{"compound": "PaPt3B2", "space_group": "Cmmm", "method": "r²SCAN", "bulk modulus K [GPa]": 223}
{"compound": "Fe3Pd6Al", "space_group": "P21/m", "method": "r²SCAN", "plasma energy ħω_p [eV]": 4.20, "r.m.s. Fermi speed [×10⁵ m/s]": 4.71, "ρλ [×10⁻¹⁶ Ω m²]": 17.1, "minimum plasma energy ħω_p [eV]": 3.47, "largest principal value of ω_p [eV]": 4.59, "electrical resistivity times electron mean free path (ρ·λ) for transport along the best axis [×10⁻¹⁶ Ω m²]": 14.3}